DFT results

Calculations on Ag₂MnCl₆ [R3̄] with HSE06 yield a computed direct band gap of 1.58 eV.

With HSE06, we obtain for Ba₃(BO₃)(PO₄) [P6₃mc] a computed direct band gap of 5.00 eV.

With HSE06, we obtain for BaNiCo3O8 [R-3m] a computed direct band gap of 1.18 eV.

With HSE06, we obtain for SrRuO₃ [P2₁/m] a computed direct band gap of 2.67 eV.

Calculations on hexagonal La₂O₂S (single point on the r2SCAN geometry) with r2SCAN0 yield a computed direct band gap of 5.34 eV.

Calculations on C₁₆H₁₂N₂O₂ [P1̄] with HSE06 yield a computed direct band gap of 3.67 eV and a computed band gap including spin-orbit coupling of 3.60 eV.

Calculations on Rb3NdBi2Se6 [C2/m] with HSE06 (remark: 4f levels left out) yield a computed direct band gap of 2.60 eV.

With HSE06, we obtain for NaCmCl₄ [P1̄] a computed direct band gap of 5.90 eV and a computed band gap including spin-orbit coupling of 5.44 eV.

Calculations on RbOsO₄F [C2/m] with HSE06 yield a computed direct band gap of 4.23 eV, a computed band gap including spin-orbit coupling of 4.11 eV and a computed SOC-corrected minimum direct gap of 4.11 eV.

With HSE06, we obtain for LiYUS₄ [Imma] a computed direct band gap of 2.22 eV.

Calculations on La4Al4Ge6Si12O13 [Immm] with HSE06 yield a computed direct band gap of 1.27 eV.

Calculations on Li₄Ni₃Mn(PO₄)₄ [Pm] with r2SCAN+U yield a computed direct band gap of 3.06 eV.

With HSE06, we obtain for CPONCl₂ [P2₁/c] a computed direct band gap of 4.87 eV and a computed band gap including spin-orbit coupling of 4.85 eV.

Calculations on Fe₂WO₆ [Pnnm] with HSE06 yield a computed direct band gap of 3.18 eV and a computed band gap including spin-orbit coupling of 3.16 eV.

Calculations on Na₃LiPd₂C₈ [Pm] with HSE06 yield a computed direct band gap of 2.81 eV, a calculated density of 3.03 g/cc and an energy above the lowest-energy combination of other phases of 431 meV per atom.

Calculations on AgMn₃Cl₈ [C2/m] with HSE06 yield a computed direct band gap of 0.70 eV.